Simulation summary

GaPOSe3 (P1) was studied in DFT (r2SCAN), where its effective mass of holes at 18° to the b-axis equals 1.0 m_0, its hole effective mass m_h* at 5° from the (001) normal equals 1.3 m_0 and its hole effective mass at 17 degrees from the crystallographic a direction equals 3.1 m_0.
tetragonal Cu2MgSiS4 (I-42m) was studied in DFT (r2SCAN), where its m_h* (ab plane) equals 1.2 m_0 and its hole effective mass along the c axis equals 1.3 m_0.